Formula; Space group; Theory; Reflectance at 450 nm [%]; Reflectance at 550 nm [%]; Reflectance at 633 nm [%]; Reflectance at 650 nm [%]
ZrTiCSe; P63mc, no. 186; r²SCAN; 32; 40; 45; 47
Y4PtTeS2; P2/m, no. 10; r²SCAN; 27; 26; 32; 33
HfRh4; I4/m, no. 87; r²SCAN; 71; 70; 71; 71
YTaN2; R-3m, no. 166; r²SCAN; 63; 77; 80; 81